DFT results

| Compound | Space group | experiment | Method | Remark | Result |
|---|---|---|---|---|---|
| O<sub>13</sub>Se<sub>5</sub>Sm<sub>2</sub> | P2<sub>1</sub>/c | - | r²SCAN+rVV10 | - | electron mass (at 11° from a) 3.0 m_e; electron mass (at 11° from the normal to the ab plane) 5.1 m_e; electron mass (along b) 9.2 m_e |
| DyFe2SiC | Cmcm | - | DFT (r2SCAN) | metallic, and in good metals electrons carry most of the heat | bulk over shear modulus 1.71; longitudinal sound speed 5.77 km/s; transverse sound speed 3.30 km/s; mean sound speed 3.67 km/s; Debye temperature 459 K; minimum lattice thermal conductivity 1.2 W/(m K) |
| B20 GeRu | P2<sub>1</sub>3 | - | DFT (r2SCAN) | - | mean linear thermal expansion (1000 K) 7.5 ppm/K; mean linear thermal expansion (1300 K) 7.5 ppm/K |
| manganese(II) metasilicate clinopyroxene | - | MnSiO3 (rhodonite, P-1): Néel temperature = 7 K; MnSiO3 (triclinic, P-1): Curie-Weiss temperature = -45 K | r²SCAN+U | - | Neel temperature 26 K; mean field temperature 65 K; Curie Weiss temperature -68 K; magnon bandwidth 7.4 meV; fastest magnon speed 2.5 km/s; slowest magnon speed 0.90 km/s |
| As<sub>4</sub>La<sub>2</sub>NiPd<sub>3</sub> | C222 | - | DFT (PBEsol) | - | bulk modulus 118 GPa |
| B<sub>2</sub>Co<sub>5</sub>Ti<sub>2</sub>Zn | P4/mbm | - | DFT (r2SCAN) | - | plasma frequency 2.37 eV; rms Fermi velocity 2.84 ×10⁵ m/s; resistivity times mean free path 28.0 ×10⁻¹⁶ Ω m²; lowest plasma frequency 0.95 eV; highest plasma frequency 3.88 eV; resistivity times mean free path along best axis 11.2 ×10⁻¹⁶ Ω m² |
| AgCuFe<sub>2</sub>O<sub>4</sub> | P-6m2 | - | r²SCAN+U shifted to the HSE06 gap | - | calculated onset above band gap 0.19 eV; onset of direct absorption at 10 per μm 2.19 eV; direct absorption at 589 nm 4.3 per μm; efficiency of an ideal solar cell 0.5 μm thick by direct absorption 20.0 % |
| C<sub>16</sub>H<sub>20</sub>Cl<sub>2</sub>CuN<sub>8</sub>O<sub>6</sub> | P-1 | - | hybrid DFT (HSE06) | - | sizes of the largest moments within atomic spheres (Cu) 0.70 μB |